* Ti3Al3C5 (P63/mmc, hexagonal): r2SCAN meta-GGA shear modulus of elasticity 162 GPa, Young's modulus of elasticity 388 GPa, Poisson coefficient 0.20, ρ 4.04 g/cm^3, bulk modulus B 211 GPa, elastic anisotropy index Aᵁ 0.06
* Sr3Ga2P4 (Pnnm, orthorhombic): r²SCAN+rVV10 shear modulus of elasticity 34.0 GPa, Young's modulus of elasticity 83.8 GPa, Poisson coefficient 0.23, ρ 3.92 g/cm^3, bulk modulus B 48.5 GPa, elastic anisotropy index Aᵁ 0.98 [experiment: Sr3Ga2P4 (monoclinic, C2/c): density 3.931 g/cm³ (single crystal, 200 K, X-ray density)]
* Y6NiI10 (P-1, triclinic): r²SCAN+rVV10 shear modulus of elasticity 15.2 GPa, Young's modulus of elasticity 37.2 GPa, Poisson coefficient 0.22, ρ 5.02 g/cm^3, bulk modulus B 21.8 GPa, elastic anisotropy index Aᵁ 0.37
* Li2YGe2 (I4/mmm, tetragonal): r2SCAN meta-GGA shear modulus of elasticity 43 GPa, Young's modulus of elasticity 103 GPa
* ThPS (P4/nmm, tetragonal): r2SCAN meta-GGA shear modulus of elasticity 51.2 GPa, Young's modulus of elasticity 132 GPa, Poisson coefficient 0.29, ρ 7.55 g/cm^3, bulk modulus B 104 GPa, elastic anisotropy index Aᵁ 0.03
* YPdGa2Al (I-4m2, tetragonal): r2SCAN meta-GGA shear modulus of elasticity 48.7 GPa, Young's modulus of elasticity 127 GPa, Poisson coefficient 0.30, ρ 6.63 g/cm^3, bulk modulus B 105 GPa, elastic anisotropy index Aᵁ 0.08
* CrPt6Au (P4/mmm, tetragonal): r2SCAN meta-GGA shear modulus of elasticity 65.6 GPa, Young's modulus of elasticity 180 GPa, Poisson coefficient 0.37, ρ 19.3 g/cm^3, bulk modulus B 236 GPa, elastic anisotropy index Aᵁ 0.23
* ZrTiIr2Sb2 (Pm, monoclinic): r2SCAN meta-GGA shear modulus of elasticity 73.5 GPa, Young's modulus of elasticity 192 GPa, Poisson coefficient 0.31, ρ 10.5 g/cm^3, bulk modulus B 166 GPa, elastic anisotropy index Aᵁ 0.02
* Sc5Cu4Al (P4/mmm, tetragonal): r2SCAN meta-GGA shear modulus of elasticity 44.7 GPa, Young's modulus of elasticity 115 GPa, Poisson coefficient 0.29, ρ 4.81 g/cm^3, bulk modulus B 92.5 GPa, elastic anisotropy index Aᵁ 0.70
* YZrGa3 (Cmcm, orthorhombic): r2SCAN meta-GGA shear modulus of elasticity 69 GPa, Young's modulus of elasticity 166 GPa
* CsPt2S3 (R-3m): r²SCAN+rVV10 shear modulus of elasticity 18 GPa, Young's modulus of elasticity 47 GPa
* Ca2Mg3Al (R-3m): r2SCAN meta-GGA shear modulus of elasticity 26.1 GPa, Young's modulus of elasticity 63.3 GPa, Poisson coefficient 0.21, ρ 1.90 g/cm^3, bulk modulus B 36.7 GPa, elastic anisotropy index Aᵁ 0.32
* rocksalt HoBi: r²SCAN+rVV10 shear modulus of elasticity 39.4 GPa, Young's modulus of elasticity 97.8 GPa, Poisson coefficient 0.24, ρ 10.2 g/cm^3, bulk modulus B 62.8 GPa, elastic anisotropy index Aᵁ 1.2
* Ca6N3HBr2 (P-3m1, trigonal): r2SCAN meta-GGA shear modulus of elasticity 40.3 GPa, Young's modulus of elasticity 98.4 GPa, Poisson coefficient 0.22, ρ 3.25 g/cm^3, bulk modulus B 57.5 GPa, elastic anisotropy index Aᵁ 0.23
* Sc6In2O (Fm-3m, cubic): r2SCAN meta-GGA shear modulus of elasticity 43.2 GPa, Young's modulus of elasticity 110 GPa, Poisson coefficient 0.28, ρ 4.73 g/cm^3, bulk modulus B 81.9 GPa, elastic anisotropy index Aᵁ 0.60
* Nb3WS8 (R3m, rhombohedral): r²SCAN+rVV10 shear modulus of elasticity 32.1 GPa, Young's modulus of elasticity 80.7 GPa, Poisson coefficient 0.26, ρ 5.17 g/cm^3, bulk modulus B 40.3 GPa, elastic anisotropy index Aᵁ 4.7
* Fe3Ge2 (R-3m, rhombohedral): r2SCAN meta-GGA shear modulus of elasticity 66 GPa, Young's modulus of elasticity 168 GPa
* BaCa2Bi2O7 (I4/mmm, tetragonal): r2SCAN meta-GGA shear modulus of elasticity 43.4 GPa, Young's modulus of elasticity 115 GPa, Poisson coefficient 0.33, ρ 6.48 g/cm^3, bulk modulus B 110 GPa, elastic anisotropy index Aᵁ 0.50
* V2CrRh9 (P4/mmm, tetragonal): r2SCAN meta-GGA shear modulus of elasticity 160 GPa, Young's modulus of elasticity 398 GPa, Poisson coefficient 0.24, ρ 11.1 g/cm^3, bulk modulus B 260 GPa, elastic anisotropy index Aᵁ 0.38
* MnCuAu2 (P4/mmm, tetragonal): r2SCAN meta-GGA shear modulus of elasticity 31.1 GPa, Young's modulus of elasticity 86.8 GPa, Poisson coefficient 0.40, ρ 13.7 g/cm^3, bulk modulus B 138 GPa, elastic anisotropy index Aᵁ 9.4
* CaMoN2 (P63/mmc, hexagonal): r2SCAN meta-GGA shear modulus of elasticity 162 GPa, Young's modulus of elasticity 395 GPa, Poisson coefficient 0.22, ρ 6.07 g/cm^3, bulk modulus B 235 GPa, elastic anisotropy index Aᵁ 0.09
* L12 Ni3Ge (Pm-3m): r2SCAN meta-GGA shear modulus of elasticity 99 GPa, Young's modulus of elasticity 258 GPa
* Y4InGa3 (Pmm2, orthorhombic): r2SCAN meta-GGA shear modulus of elasticity 45.1 GPa, Young's modulus of elasticity 111 GPa, Poisson coefficient 0.23, ρ 5.64 g/cm^3, bulk modulus B 69.2 GPa, elastic anisotropy index Aᵁ 0.42
* CsAlSb4 (Pnma): r²SCAN+rVV10 shear modulus of elasticity 17 GPa, Young's modulus of elasticity 41 GPa
* ZnAlPSe (R3m, rhombohedral): r2SCAN meta-GGA shear modulus of elasticity 41 GPa, Young's modulus of elasticity 104 GPa
* SrSc3S4 (R-3m, rhombohedral): r2SCAN meta-GGA shear modulus of elasticity 55 GPa, Young's modulus of elasticity 137 GPa
* Zr3Fe8Al (R3m, rhombohedral): r2SCAN meta-GGA shear modulus of elasticity 79.2 GPa, Young's modulus of elasticity 200 GPa, Poisson coefficient 0.26, ρ 7.23 g/cm^3, bulk modulus B 141 GPa, elastic anisotropy index Aᵁ 0.17
* AgCu3In4Te8 (P1, triclinic): r²SCAN+rVV10 shear modulus of elasticity 19.3 GPa, Young's modulus of elasticity 51.2 GPa, Poisson coefficient 0.33, ρ 6.02 g/cm^3, bulk modulus B 50.1 GPa, elastic anisotropy index Aᵁ 0.84
* Mn2Pd4GaSb (R-3m, rhombohedral): r2SCAN meta-GGA shear modulus of elasticity 23.3 GPa, Young's modulus of elasticity 66.0 GPa, Poisson coefficient 0.42, ρ 9.63 g/cm^3, bulk modulus B 136 GPa, elastic anisotropy index Aᵁ 25
* CaNb(BO3)2 (R-3, rhombohedral): r2SCAN meta-GGA shear modulus of elasticity 50.4 GPa, Young's modulus of elasticity 134 GPa, Poisson coefficient 0.32, ρ 3.76 g/cm^3, bulk modulus B 120 GPa, elastic anisotropy index Aᵁ 1.5
* MnCo3Ga4 (P4/mmm, tetragonal): r2SCAN meta-GGA shear modulus of elasticity 72 GPa, Young's modulus of elasticity 186 GPa
* pyrite-type PbO2 (Pa-3): r2SCAN meta-GGA shear modulus of elasticity 65 GPa, Young's modulus of elasticity 172 GPa